Simulation summary

Compound & Space group & Theory & max. local √⟨m_z²⟩ (DMFT) [μB] & Maximum single-axis long-lived local moment of the paramagnetic phase from DMFT [μB] & Paramagnetic DMFT band gap [eV] \\
\hline
CaNi$_4$O$_6$ & Cmcm & PBEsol+DMFT at 600 K, paramagnetic & 1.80 & 1.66 & 0.0 \\